r²SCAN+rVV10 gives hafnium selenite in R3, No. 146 (at T = 300 K) a cubic force at classical thermal amplitudes (% of harmonic) of 15, a four-phonon scattering as a percentage of all scattering of heat-carrying phonons of 23 and a percent of lattice heat conduction due to interband phonon tunneling of 12.

r2SCAN predicts that terbium vanadate in I4₁/amd, No. 141 (at T = 600 K) has a cubic force at classical thermal amplitudes (% of harmonic) of 19, a four-phonon scattering as a percentage of all scattering of heat-carrying phonons of 11 and a percent of lattice heat conduction due to interband phonon tunneling of 11.